{"formula": "La₅O₂NS₄", "sg": "No. 12", "xc": "HSE06", "net spin moment [μB per atom]": 0.00}